r2SCAN+rVV10 gives 2H-MoTe2 (P63/mmc) a mean Mo Bader volume of 16.1 Å³ and a mean Te Bader volume of 30.5 Å³.